At the DFT (r2SCAN) level, Nb5N6 (space group P6_3/mcm) shows a thermal pressure coefficient along the a axis at 300 K of 5.0 MPa/K, a ∂P_b/∂T at constant strain at 300 K of 5.0 MPa/K and a thermal pressure coefficient along the c axis at 300 K of 5.4 MPa/K.
At the r2SCAN+rVV10 level, gamma-GaSe (space group R3m) shows a thermal pressure coefficient along the a axis at 300 K of 1.2 MPa/K, a ∂P_b/∂T at constant strain at 300 K of 1.2 MPa/K and a thermal pressure coefficient along the c axis at 300 K of 0.56 MPa/K.
At the DFT (r2SCAN) level, Ti2Bi (space group I4/mmm) shows a thermal pressure coefficient along the a axis at 300 K of 1.3 MPa/K, a ∂P_b/∂T at constant strain at 300 K of 1.3 MPa/K and a thermal pressure coefficient along the c axis at 300 K of 3.0 MPa/K.
At the DFT (r2SCAN) level, LaMgPd (space group P-62m) shows a thermal pressure coefficient along the a axis at 300 K of 2.7 MPa/K, a ∂P_b/∂T at constant strain at 300 K of 2.7 MPa/K and a thermal pressure coefficient along the c axis at 300 K of 2.9 MPa/K.
According to DFT (r2SCAN), Ru3IrO8 (space group Immm) has a thermal pressure coefficient along the a axis at 300 K of 2.9 MPa/K, a ∂P_b/∂T at constant strain at 300 K of 3.5 MPa/K and a thermal pressure coefficient along the c axis at 300 K of 3.7 MPa/K.